Computed values

1. monoclinic MgAu<sub>2</sub>O<sub>4</sub> [C2/c], gap: G0W0, wavelength: 193, period: 100, width: 30, height: 150: Meep, on r²SCAN with the gap of G₀W₀@r²SCAN WGP ER (λ = 193 nm) 31.2 dB, wire-grid polarizer transmittance at 193 nm 28 %
2. GdSnTe [P4/nmm]: Meep, on r²SCAN WGP ER (λ = 193 nm) 17.4 dB, wire-grid polarizer transmittance at 193 nm 30 %
3. orthorhombic strontium hafnate [Pnma]: Meep, on r²SCAN with the gap of HSE06 WGP ER (λ = 193 nm) 7.3 dB, wire-grid polarizer transmittance at 193 nm 53 %